1. Co2As (P-62m): r2SCAN meta-GGA convex hull distance ΔE_hull 133 meV per atom, crystal binding energy relative to isolated atoms 4.11 eV per atom, electronic DOS g(E_F) 0.28 per eV per atom, γ_bare 2.01 mJ/(mol K²), calculated density 8.81 g cm⁻³; vs measured: Co2As (phase not stated): density 8.28 g/cm³
2. Pd6ZnSb (P4/mmm): r2SCAN meta-GGA convex hull distance ΔE_hull 37 meV per atom, crystal binding energy relative to isolated atoms 3.94 eV per atom, electronic DOS g(E_F) 0.71 per eV per atom, γ_bare 13.44 mJ/(mol K²), calculated density 11.15 g cm⁻³, formation enthalpy with spin-orbit coupling -0.363 eV per atom
3. Ca3Pt3Ga8 (C2/m): r2SCAN meta-GGA convex hull distance ΔE_hull 29 meV per atom, crystal binding energy relative to isolated atoms 4.04 eV per atom, electronic DOS g(E_F) 0.32 per eV per atom, γ_bare 10.6 mJ/(mol K²), calculated density 8.16 g cm⁻³, formation enthalpy with spin-orbit coupling -0.740 eV per atom
4. Al2Pd8Sn (Immm, orthorhombic): r2SCAN meta-GGA convex hull distance ΔE_hull 45 meV per atom, crystal binding energy relative to isolated atoms 4.53 eV per atom, electronic DOS g(E_F) 0.31 per eV per atom, γ_bare 8.0 mJ/(mol K²), calculated density 10.02 g cm⁻³, formation enthalpy with spin-orbit coupling -0.597 eV per atom